orthorhombic KAcNb₂O₇ (Cmc2₁) was studied in DFT-r2SCAN, where its volume of the conventional unit cell (44 atoms) equals 603.2 Å³ and its volume per atom equals 13.71 Å³.
monoclinic CoIn₂VO₆ (Pc) was studied in r2SCAN+U, where its volume of the conventional unit cell equals 217.4 Å³ and its number of atoms in the cell equals 20.
α-KO₂ (I4/mmm) was studied in DFT-PBE, where its volume of the conventional unit cell equals 106.4 Å³ and its number of atoms in the cell equals 6.
tetragonal Ti₂FeCo (P4/mmm) was studied in DFT-r2SCAN, where its volume of the conventional unit cell (Z = 1) equals 53.08 Å³.
cubic Gd₃InN (Pm-3m) was studied in DFT-r2SCAN, where its volume of the conventional unit cell equals 115.9 Å³, its number of atoms in the cell equals 5 and its volume per atom equals 23.18 Å³.
orthorhombic LaLi₄In (Cmmm) was studied in DFT-r2SCAN, where its volume of the conventional unit cell equals 272.7 Å³ and its number of formula units Z equals 2.
Within PET-OMat-S+D3(BJ) (machine-learned potential), rhombohedral CdZn₅S₆ (R3) is found to have a volume of the conventional unit cell (hexagonal axes, Z = 3) of 732.3 Å³ and a volume per atom of 20.34 Å³.
Within DFT-PBEsol, Cs2SrSnGeSe4 (Cm) is found to have a volume of the conventional unit cell (18 atoms) of 585.5 Å³.
Ca2FeAlO5 (Pnma) was studied in r2SCAN+U, where its volume of the conventional unit cell (Z = 4) equals 419.0 Å³.
Within r2SCAN+SOC, hexagonal ZrGe₂ (P6₂22) is found to have a volume of the conventional unit cell of 162.9 Å³, a number of atoms in the cell of 9 and a volume per atom of 18.10 Å³.
Within SevenNet-l3i5 (machine-learned potential), orthorhombic RuVO₄ (Cmmm) is found to have a volume of the conventional unit cell (12 atoms) of 128.5 Å³.
Within DFT-r2SCAN, CaAl2O4 (P21/c) is found to have a volume of the conventional unit cell of 697.8 Å³ and a number of formula units Z of 8.
Within PBE+U, tetragonal Ca₂NiReO₆ (I4/m) is found to have a volume of the conventional unit cell of 235.4 Å³ and a number of formula units Z of 2.
tetragonal LiCa₂CuSb₄ (I-4m2) was studied in r2SCAN+rVV10, where its volume of the conventional unit cell (Z = 2) equals 386.4 Å³.
Within PET-MAD-S 1.6 (machine-learned potential), orthorhombic NaB₆C (Amm2) is found to have a volume of the conventional unit cell (Z = 4) of 255.4 Å³.
Within r2SCAN+SOC, orthorhombic W₃TaMo₂Al₂ (Pmm2) is found to have a volume of the conventional unit cell of 124.7 Å³ and a number of atoms in the cell of 8.